Formula  Space group  System  Method  Remark  Result
zircon (ZrSiO4)  -  N_O-P_Si complex  r²SCAN  -  relative energy of the most stable configuration found at 3.32 Å separation (q = 0, closest pair set to zero) 0.72 eV; relative energy of the most stable configuration found at 3.56 Å separation (q = 0, closest pair set to zero) 0.76 eV; relative energy of the most stable configuration found at 4.01 Å separation (q = 0, closest pair set to zero) 0.65 eV; relative energy of the most stable configuration found at 4.36 Å separation (q = 0, closest pair set to zero) 0.75 eV
CaWF5  C2/c  (11-1) facet, outermost layer half a layer of W, subsurface 2 F  r2SCAN+U  -  occupied surface-state level above the bulk VBM 0.21 eV; energy of the lowest unoccupied surface state below the CBM 1.79 eV; azimuthally averaged tensile surface stress 0.3 N/m
Ba2Ag2Sn  C2/c  -  r²SCAN  -  rigidity modulus 16.8 GPa; elastic modulus (E) 43.9 GPa; Poisson ratio (ν) 0.30; mass density 6.54 g/cm3; bulk modulus 37.4 GPa; universal anisotropy index (5G_V/G_R + K_V/K_R − 6) 0.23
Zr4Ni3Ir  Pmm2  -  r²SCAN  -  small-sphere absorption in water over the 400–700 nm range 14 μm²/μm³; small-sphere absorption in water over the 700–1350 nm range 4.7 μm²/μm³
Cu2CdSnS2Te2  Fmm2  -  r²SCAN  -  mass density 5.523 g/cm3; nearest-neighbor distance averaged over all atoms 2.451 Å; cell parameter a 8.354 Å; cell parameter along the b axis 8.376 Å; c-axis lattice parameter 11.65 Å; mean bond length at the S site for 4-fold coordination 2.441 Å
C22H24S2  P-1  external pressure of 3 GPa  rVV10  doubtful: the cell isn't fully relaxed  orientationally averaged effective hole mass (harmonic average) 1.706 mₑ
orthorhombic CaCl2  Pnnm  conduction-band electrons  r2SCAN + spin-orbit coupling  -  300 K Seebeck coefficient when doped to 1e+18 carriers per cubic centimeter -490 uV/K; 300 K Seebeck coefficient when doped to 1e+19 carriers per cubic centimeter -295 uV/K; 300 K Seebeck coefficient when doped to 1e+20 carriers per cubic centimeter -124 uV/K; 300 K Seebeck coefficient when doped to 1e+21 carriers per cubic centimeter -67 uV/K
Hf2Ni2AlBi  I-42d  -  r²SCAN  -  static dielectric constant 25.6
Na2AgNpSe4  P2/m  -  r²SCAN  -  zz component of the Ag electric-field-gradient tensor in its principal axis system 2.33 ×10²¹ V/m²; η_Q(Ag) 0.13
scheelite-type ScVO4  I41/a  +0.75% biaxial strain in the (001) plane  PBEsol+U  -  total energy per atom referenced to zero strain 1.094 meV atom⁻¹; average in-plane normal stress (+ tensile, − compressive) 2.496 GPa
SrAu2Al2  I4/mmm  -  r²SCAN  -  plasma frequency 6.19 eV; Fermi-surface rms average of v_F 8.24 ×10⁵ m/s; product of electrical resistivity ρ and carrier mean free path λ 11.1 ×10⁻¹⁶ Ω m²; min. plasma freq. 5.87 eV; highest plasma frequency ω_p in any direction 6.35 eV; ρ_0λ along the best axis 10.4 ×10⁻¹⁶ Ω m²
Se impurity on the As site at the Pt(001)/GaAs(001) interface  -  areal density 1.56 × 10¹⁴ cm⁻²  HSE06  a lone dopant may differ; an idealized interface; the same calculation in r2SCAN failed its lab check on Si and Ge  Schottky barrier height for electrons 0.87 eV; hole Schottky barrier height 0.48 eV